DFT results

## Zr5NiSb9 (space group P4/n), 121Sb Mössbauer spectrum
r²SCAN results
mean isomer shift δ with respect to InSb: 0.39 mm/s

## Sr₂Pd₄ZnSb₃ (space group #115), 121Sb nuclear gamma resonance (NGR) spectrum
r²SCAN results
mean isomer shift δ with respect to InSb: 1.39 mm/s

## Mn₂NiCuSb₂ (space group #160), 121Sb nuclear gamma resonance (NGR) spectrum
r²SCAN results
mean isomer shift δ with respect to InSb: 1.55 mm/s

## Sb₃O₂S₃ (space group #139), 121Sb nuclear gamma resonance (NGR) spectrum
r2SCAN+rVV10 results
mean isomer shift δ with respect to InSb: -7.79 mm/s